Calculated properties

* In2Te in P-3m1: the RPA on the volume (on r²SCAN's orbitals) V$_0$ (RPA) 30.67 Å³ per atom
* Sc6RuP2 in P-62m, (10-10) surface, 18.5 Å film: MGGAC work function Φ 2.86 eV
* SnSbS₂Br in P2₁/m, #11: r²SCAN+rVV10 electron occupation of the 3p subshell per sulfur atom 4.6, band center ε_3p − E$_{VBM}$ of occupied S states -2.83 eV, electron occupation of the 4p subshell per bromine atom 5.4, band center ε_4p − E$_{VBM}$ of occupied Br states -2.41 eV
* Bi$_2$Sb in R$\bar{3}$m, rhombohedral: rev-vdW-DF2 ρ 8.38 g/cc, density of states at the Fermi level 0.19 per eV per atom [measured: density = 8.886 g/cm³ (287.15 K, specific gravity of Bi-Sb alloy)]
* zirconium silicon telluride (ZrSiTe) in P4/nmm, tetragonal: DFT (r2SCAN) bulk resistivity at room temperature 19.0 μΩ cm
* Sr$_3$Rh$_8$B$_6$ in Fmmm, orthorhombic: DFT (r2SCAN) imaginary dielectric function ε$_2$ (interband only) at 0.5 eV 26, imaginary dielectric function ε$_2$ (interband only) at 0.75 eV 21, imaginary dielectric function ε$_2$ (interband only) at 1 eV 26, imaginary dielectric function ε$_2$ (interband only) at 1.25 eV 24, imaginary dielectric function ε$_2$ (interband only) at 1.5 eV 21, imaginary dielectric function ε$_2$ (interband only) at 2 eV 16
* Hf$_5$Ag in P4/mmm, tetragonal: DFT (PBEsol) C$_{33}$ 153.4 GPa, C$_{44}$ 74.98 GPa, Voigt-Reuss-Hill Poisson ratio ν$_{VRH}$ 0.298, polycrystalline P-wave velocity 3.713 km s⁻¹, speed of sound (shear waves, polycrystal) 1.992 km s⁻¹, θ$_D$ from elastic constants 241.4 K
* HfTiSe$_2$Te$_2$ in P$\bar{3}$m1, trigonal: HSE06+D3(BJ) E$_{form}$ -1.09 eV atom⁻¹